crystal & symmetry & system & theory & computed fundamental gap including spin–orbit effects [eV] & computed bowing parameter b of the energy gap [eV] \\
\hline
Cu2MgSiSeS3 & Pmn21 & substitutionally disordered alloy & HSE06 & 2.79 & 0.14 \\